First-principles data

[DFT (r2SCAN)] monoclinic AlO3Y (space group C2/m): unit-cell volume = 248.9 Å³, number of atoms in the cell = 20
[SevenNet-0 (machine-learned potential)] orthorhombic BiIn6Ni4Sb (space group Amm2): cell volume = 469.7 Å³, number of atoms in the cell = 24, volume per atom = 19.57 Å³
[BEEF-vdW] Ga2AlN3 (space group Cmc21): unit cell volume (24 atoms) = 274.9 Å³, volume per atom = 11.45 Å³
[MACE-MPA-0 (machine-learned potential)] hexagonal GaHf6Sb2 (space group P-62m): unit cell volume = 188.9 Å³, number of atoms in the cell = 9
[MACE-MPA-0 (machine-learned potential)] tetragonal KLaO6Sn2 (space group P4/mmm): conventional cell volume (10 atoms) = 138.2 Å³
[HSE03] AgAlS2 (space group P3m1): volume of the unit cell = 73.49 Å³, number of atoms in the cell = 4
[DFT (PBE)] monoclinic silver antimony sulfide (space group C2/c): volume of the unit cell (Z = 8) = 789.6 Å³, volume per atom = 24.67 Å³
[DFT (r2SCAN)] monoclinic As4Ru (space group P21/c): volume of the conventional unit cell (10 atoms) = 188.7 Å³
[DFT (PBE)] Mn21Ge2C6 (space group Fm-3m): unit cell volume (Z = 4) = 1146 Å³, volume per atom = 9.880 Å³
[PET-OMat-S (machine-learned potential)] Sc2GeSiO7 (space group Cm): unit cell volume (22 atoms) = 271.4 Å³
[DFT (r2SCAN)] monoclinic In2Se5Ti (space group C2/m): volume of the conventional unit cell (Z = 4) = 838.7 Å³
[BEEF-vdW] calcite-type scandium borate (space group R-3c): volume of the conventional unit cell (hexagonal axes) = 309.6 Å³, number of formula units Z = 6
[DFT (PBEsol)] tetragonal Ag2Cu2Rh3 (space group I4mm): cell volume (14 atoms) = 193.6 Å³
[rev-vdW-DF2] monoclinic Mg(OH)Cl (magnesium hydroxychloride) (space group P21/m): volume of the unit cell (Z = 2) = 113.0 Å³
[PET-OMat-S (machine-learned potential)] rhombohedral Bi2FeO6Y (space group R3): conventional cell volume (hexagonal axes, Z = 3) = 434.4 Å³
[r2SCAN+U] tetragonal Fe8MnO16Zn3 (space group P-4m2): cell volume V = 303.8 Å³, number of atoms in the cell = 28, volume per atom = 10.85 Å³
[PET-OMat-S (machine-learned potential)] Mn2Sb (space group P4/nmm) (remark: not the ground state): unit cell volume = 101.1 Å³, number of formula units Z = 2, volume per atom = 16.84 Å³
[DFT (r2SCAN)] orthorhombic C6MoSi4Zr (space group Pmm2): cell volume V = 140.2 Å³, number of formula units Z = 1
[SevenNet-l3i5 (machine-learned potential)] rhombohedral Cd3HgS3Te (space group R3m): cell volume V (hexagonal axes, 24 atoms) = 687.4 Å³, volume per atom = 28.64 Å³
[rev-vdW-DF2] tetragonal AlPS4 (aluminum thiophosphate) (space group P-42c): unit cell volume = 314.3 Å³, number of formula units Z = 2
[MACE-MPA-0 (machine-learned potential)] trigonal InAsO4 (indium arsenate) (space group P3121): cell volume V (18 atoms) = 312.2 Å³, volume per atom = 17.35 Å³
[DFT (r2SCAN)] Zn2BiS (space group R-3m): cell volume (hexagonal axes, 12 atoms) = 243.9 Å³, volume per atom = 20.32 Å³
[DFT (r2SCAN)] ZnCd2C3N6 (space group C2/m): unit cell volume (24 atoms) = 294.8 Å³
[PET-OMat-S (machine-learned potential)] cubic Hf3P4 (space group I-43d): volume of the unit cell (Z = 4) = 481.0 Å³, volume per atom = 17.18 Å³
[DFT (PBEsol)] orthorhombic CGe3PbSi3 (space group Pmm2): cell volume V (8 atoms) = 161.6 Å³, volume per atom = 20.20 Å³
[DFT (r2SCAN)] monoclinic CuS4Y2 (space group P21/c): unit cell volume = 554.1 Å³, number of formula units Z = 4
[DFT (r2SCAN)] trigonal Cu3NaS3 (space group P-31m): cell volume = 251.9 Å³, number of formula units Z = 2
[hybrid DFT (HSE06)] Cd3HgS4 (space group P-43m): volume of the unit cell = 205.4 Å³, number of atoms in the cell = 8
[PET-MAD-S 1.6 (machine-learned potential)] cubic Cs3FPo (space group Pm-3m): cell volume V (Z = 1) = 200.8 Å³
[DFT (r2SCAN)] monoclinic BaCl5La (space group C2/c): cell volume (28 atoms) = 776.9 Å³
[r2SCAN+rVV10] monoclinic RuSe6Sn2 (space group C2/m): cell volume V = 1753 Å³, number of formula units Z = 8
[vdW-DF3-opt1] hexagonal Ag6AlGa3La2 (space group P-6m2): unit-cell volume (12 atoms) = 239.8 Å³, volume per atom = 19.99 Å³